Simulation summary

Hf2Sn2O in P-3m1 | TPSS | unit cell volume 98.32 Å³ | number of formula units Z 1 | volume per atom 19.66 Å³
Ba2Fe2OSe2F2 in I4/mmm | r2SCAN | unit cell volume (18 atoms) 343.7 Å³
MgW2O6 in P42/mnm | r2SCAN | unit cell volume (18 atoms) 195.7 Å³ | volume per atom 10.87 Å³
K2Pb(CO3)2 in R-3m | r2SCAN | unit cell volume (hexagonal axes) 499.3 Å³ | number of formula units Z 3 | volume per atom 15.13 Å³
SiS2 in P6322 | r2SCAN | unit cell volume 337.6 Å³ | number of atoms in the cell 12 | volume per atom 28.14 Å³
PdFe6 in C2/m | r2SCAN | unit cell volume 172.7 Å³ | number of atoms in the cell 14 | volume per atom 12.34 Å³
Zr9VO20 in P1 | r2SCAN+U | unit cell volume (Z = 1) 348.0 Å³ | volume per atom 11.60 Å³
ScGeTe3 in P-31m | HSE06+D3(BJ) | unit cell volume (Z = 2) 288.7 Å³
tetragonal LaC2 in I4/mmm | PBE | unit cell volume 102.4 Å³ | number of formula units Z 2
Li2SO4 in I4/m | r2SCAN+rVV10 | unit cell volume 790.7 Å³ | number of atoms in the cell 56
Li2TiN2 in P-3m1 | PET-MAD-S 1.6 (machine-learned potential) | unit cell volume (Z = 1) 43.83 Å³ | volume per atom 8.765 Å³
K2S2O8 in P-1 | r2SCAN | unit cell volume 181.6 Å³ | number of atoms in the cell 12
CsGeBr3 in P4/mmm | PET-OMAD-S (machine-learned potential) | unit cell volume 163.4 Å³ | number of formula units Z 1
K2Na2Mg3ZnP4 in Fmm2 | PBEsol | unit cell volume 1070 Å³ | number of formula units Z 4
ZrIrP in P-62m | HSE06 | unit cell volume (9 atoms) 137.4 Å³
Si2CGe in R3m | LDA | unit cell volume (hexagonal axes, 12 atoms) 173.9 Å³
Pb3Zn2SeTe4 in C2/m | PET-MAD-S 1.6 (machine-learned potential) | unit cell volume (20 atoms) 647.7 Å³
B1 BeO | PBE | unit cell volume (Z = 4) 48.32 Å³
Sr3Ni2O5F2 in I4/mmm | r2SCAN | unit cell volume (24 atoms) 304.6 Å³
TiMo2Fe in F-43m | r2SCAN | unit cell volume 232.5 Å³ | number of atoms in the cell 16 | volume per atom 14.53 Å³
Ag2SnSe3 in Imm2 | PET-OMat-S (machine-learned potential) | unit cell volume (12 atoms) 344.4 Å³
RhPdZnGa in P4mm | PBEsol | unit cell volume 54.31 Å³ | number of formula units Z 1 | volume per atom 13.58 Å³
HgCdSeTe in Pmm2 | PBEsol | unit cell volume (4 atoms) 125.8 Å³
Pb4Ga4GeS12 in P-421c | r2SCANh | unit cell volume (42 atoms) 1016 Å³